DFT results

## Hf2ZrN2 in R-3m, (0001) surface, slab: large
BEEF-vdW, on RPBE's structures results
adsorption energy of O by BEEF-vdW: -3.58 eV